Calculated properties

At the r²SCAN level, hexagonal FeZr6Te2 (No. 189) (+2.25% [0001]/[11-20] shear strain) shows an electronic density of states near the Fermi level (within about 0.2 eV) of 0.792 states/eV per atom, an energy relative to the unstrained structure of 2.661 meV atom⁻¹ and a shear stress σs of 1.758 GPa.